Computed values

Compound, Symmetry, Case, Method, Work function [eV]
Al4Rh3, "R-3m, rhombohedral", "(0001) surface plane, 6.7 Å thick", hybrid DFT (HSE06), 4.25